Computed values

Q: What does MS1 give for Al2Ni (I4/mcm)?
A: The unit cell volume (12 atoms) is 163.9 Å³ and the volume per atom is 13.66 Å³.

Task: estimate the r²SCAN result for NiTi3Co4 (Im-3m).
Answer: cell volume V 198.0 Å³ and number of atoms in the cell 16